r2SCAN+rVV10 predicts that the (10-10) BaTaSe3 surface [P6_3/mmc] (outermost layer Se, subsurface Ba) has a tensile surface stress τ averaged over in-plane directions of -0.1 N/m.
r2SCAN+U predicts that the (101) Na4CoO4 surface [P-1] (outermost layer Na, subsurface NaO) has a tensile surface stress τ averaged over in-plane directions of 0.3 N/m.
r2SCAN predicts that the (10-11) Y2CoRu3 surface [R-3m] (outermost layer a half layer of Ru, subsurface Y) has a tensile surface stress τ averaged over in-plane directions of 3.3 N/m.
r2SCAN gives the (0001) shandite-type Pd3Tl2S2 surface (outermost layer a half layer of Tl, subsurface S) a tensile surface stress τ averaged over in-plane directions of 0.8 N/m.
r2SCAN+rVV10 gives the (10-10) Y6RhSb2 surface [P-62m] (outermost layer Y, subsurface Sb) a tensile surface stress τ averaged over in-plane directions of -0.4 N/m.
r2SCAN predicts that the (101) surface of Sc2MgZr [P4/mmm] (ending in half a plane of Zr over Sc) has a tensile surface stress τ averaged over in-plane directions of 1.4 N/m.
r2SCAN gives the (001) ScNiGa2 surface [Cmcm] (outermost layer Ga, subsurface ScNi) a tensile surface stress τ averaged over in-plane directions of 1.9 N/m.
r2SCAN gives the (101) YIrGa surface [Pnma] (outermost layer YIr, subsurface Y) a tensile surface stress τ averaged over in-plane directions of 1.7 N/m.
r2SCAN predicts that the (107) surface of Sr2Cu6P5 [I4/mmm] (ending in Cu over CuP) has a tensile surface stress τ averaged over in-plane directions of 1.1 N/m.